Formula  Space group  Theory  Remark  Result
Al2AsSb  I-42d  MACE-MPA-0 (machine-learned potential)  -  volume of the conventional unit cell 420.4 Å³; number of formula units Z 4
Ga3 V1  Pm-3n  SevenNet-l3i5 (machine-learned potential)  not the ground state  unit-cell volume (8 atoms) 127.0 Å³
La3 Sc1 Se6  Cmc21  r²SCAN+rVV10  -  volume of the conventional unit cell (Z = 4) 1199 Å³; volume per atom 29.97 Å³
Au2 K1 Sb2 Sr1  P-3m1  r²SCAN+rVV10  -  volume of the unit cell (6 atoms) 178.6 Å³; volume per atom 29.76 Å³